DFT results

With PET-MAD (a learned potential that was trained on r2SCAN), at its own relaxed structure and not DFT's, we obtain for monoclinic potassium chlorate(V) a cell volume (10 atoms) of 171.0 Å³.